Computed values

Compound, Space group, Method, Remark, Result, observed
AlSiS3, "P-31m, No. 162", r2SCAN+rVV10, -, hull distance 47 meV/atom; cohesive energy (E_coh) 4.48 eV/atom; theoretical density 2.56 g/cm³, -
KAmW2O8, "C2/m, No. 12", r2SCAN meta-GGA, -, hull distance 0.0 meV/atom; cohesive energy (E_coh) 6.12 eV/atom; theoretical density 7.76 g/cm³; SOC-corrected formation energy -2.642 eV/atom, -
MgMnP2O7, P-1, r2SCAN+U, -, hull distance 40 meV/atom; theoretical density 3.34 g/cm³, -
KNaPbS2, C2/m, r2SCAN+rVV10, -, hull distance 110 meV/atom; cohesive energy (E_coh) 3.23 eV/atom; theoretical density 3.69 g/cm³; SOC-corrected formation energy -0.928 eV/atom, -
calcium magnesium metasilicate (CaMgSi2O6), "C2/c, No. 15", r2SCAN meta-GGA, -, hull distance 80 meV/atom; cohesive energy (E_coh) 6.13 eV/atom; theoretical density 2.88 g/cm³, "density = 3.27 g/cm³ (diopside, mean value for mineral)"
Na2O2·8H2O, "C2/c, No. 15", r2SCAN+rVV10, -, hull distance 16 meV/atom; cohesive energy (E_coh) 3.56 eV/atom; theoretical density 1.68 g/cm³, -
C5H5ON3, P-1, r2SCAN+rVV10, -, hull distance 203 meV/atom; cohesive energy (E_coh) 4.99 eV/atom; theoretical density 1.59 g/cm³, -
LiSr2TaN3F, "Pbca, No. 61", r2SCAN meta-GGA, -, hull distance 0.0 meV/atom; cohesive energy (E_coh) 5.38 eV/atom; theoretical density 5.87 g/cm³; SOC-corrected formation energy -1.836 eV/atom, -
Cu2ZrS3, "P2_1/m, No. 11", r2SCAN+rVV10, -, hull distance 85 meV/atom; cohesive energy (E_coh) 4.86 eV/atom; theoretical density 4.54 g/cm³, -
C16H24Cl2N2O4, P-1, r2SCAN+rVV10, -, hull distance 199 meV/atom; cohesive energy (E_coh) 4.53 eV/atom; theoretical density 1.57 g/cm³, -
PmBiO4, "C2/c, No. 15", r2SCAN meta-GGA, 4f levels left out, hull distance 8 meV/atom; theoretical density 8.25 g/cm³; SOC-corrected formation energy -2.090 eV/atom, -
Rb3KMo2O8, P-3m1, r2SCAN meta-GGA, -, hull distance 7 meV/atom; cohesive energy (E_coh) 4.92 eV/atom; theoretical density 3.65 g/cm³, -
CmSiBO5, "P3_1, No. 144", r2SCAN meta-GGA, -, hull distance 0.0 meV/atom; cohesive energy (E_coh) 6.75 eV/atom; theoretical density 6.87 g/cm³; M_tot 2.33 μB per formula unit; SOC-corrected formation energy -3.133 eV/atom, -
BaPuO4, "Pbcm, No. 57", r2SCAN meta-GGA, -, hull distance 0.0 meV/atom; cohesive energy (E_coh) 5.80 eV/atom; theoretical density 7.78 g/cm³; SOC-corrected formation energy -3.100 eV/atom, -
BaAl4S7, "Pmn2_1, No. 31", r2SCAN meta-GGA, -, hull distance 0.0 meV/atom; cohesive energy (E_coh) 4.62 eV/atom; theoretical density 2.82 g/cm³, -
LaTaO3(TeO3), "P-1, No. 2", r2SCAN meta-GGA, -, hull distance 1 meV/atom; cohesive energy (E_coh) 6.18 eV/atom; theoretical density 6.93 g/cm³; SOC-corrected formation energy -2.710 eV/atom, -
In3AsSe3, "Cm, No. 8", r2SCAN+rVV10, -, hull distance 18 meV/atom; cohesive energy (E_coh) 3.30 eV/atom; theoretical density 5.33 g/cm³, -
C16H11CdIN2O, "P-1, No. 2", r2SCAN+rVV10, -, hull distance 195 meV/atom; cohesive energy (E_coh) 5.21 eV/atom; theoretical density 2.20 g/cm³; SOC-corrected formation energy -0.074 eV/atom, -
silver hexathiohypodiphosphate (Ag2PS3), "P2_12_12_1, No. 19", r2SCAN meta-GGA, -, hull distance 0.0 meV/atom; cohesive energy (E_coh) 3.26 eV/atom; theoretical density 4.60 g/cm³, -
Ba2Ni3Fe8Sb2O22, C2/m, r2SCAN+U, -, hull distance 42 meV/atom; theoretical density 5.71 g/cm³; SOC-corrected formation energy -1.806 eV/atom, -
NpSCl, "Pmmn, No. 59", r2SCAN+rVV10, -, hull distance 69 meV/atom; cohesive energy (E_coh) 5.34 eV/atom; theoretical density 6.60 g/cm³; SOC-corrected formation energy -2.164 eV/atom, -
Fr2PdCl6, Fm-3m, r2SCAN+rVV10, -, hull distance 0.0 meV/atom; theoretical density 4.65 g/cm³; SOC-corrected formation energy -1.496 eV/atom, -
PbGa2Br2Cl2, "C2/m, No. 12", r2SCAN+rVV10, -, hull distance 149 meV/atom; cohesive energy (E_coh) 2.96 eV/atom; theoretical density 4.51 g/cm³; SOC-corrected formation energy -0.808 eV/atom, -
Rb2CdTiS4, "Pmmn, No. 59", r2SCAN+rVV10, -, hull distance 83 meV/atom; cohesive energy (E_coh) 3.85 eV/atom; theoretical density 3.20 g/cm³, -
zinc pyroarsenate (Zn2As2O7), "C2/c, No. 15", r2SCAN meta-GGA, -, hull distance 1 meV/atom; cohesive energy (E_coh) 4.08 eV/atom; theoretical density 4.79 g/cm³, -
Ge2WF8, "P-1, No. 2", r2SCAN+U+rVV10, -, hull distance 37 meV/atom; theoretical density 4.90 g/cm³, -
NiAlIO6, "P4_2nm, No. 102", r2SCAN meta-GGA, -, hull distance 0.0 meV/atom; cohesive energy (E_coh) 4.30 eV/atom; theoretical density 5.67 g/cm³; SOC-corrected formation energy -1.338 eV/atom, -
Ca8AuBi5, "I-4, No. 82", r2SCAN+rVV10, -, hull distance 32 meV/atom; cohesive energy (E_coh) 3.46 eV/atom; theoretical density 5.99 g/cm³; SOC-corrected formation energy -0.991 eV/atom, -
C7H5FN2S, "P2_1/c, No. 14", r2SCAN+rVV10, -, hull distance 244 meV/atom; cohesive energy (E_coh) 5.10 eV/atom; theoretical density 1.69 g/cm³, -
LiInPu2Cl8, "P2/m, No. 10", r2SCAN+rVV10, -, hull distance 103 meV/atom; cohesive energy (E_coh) 3.94 eV/atom; theoretical density 4.28 g/cm³; SOC-corrected formation energy -2.077 eV/atom, -
CeHO, "R-3m, No. 166", r2SCAN meta-GGA, -, hull distance 18 meV/atom; cohesive energy (E_coh) 5.40 eV/atom; theoretical density 5.83 g/cm³, -
RbGdCdSe3, "Cmcm, No. 63", r2SCAN+rVV10, -, hull distance 17 meV/atom; cohesive energy (E_coh) 3.99 eV/atom; theoretical density 5.50 g/cm³, -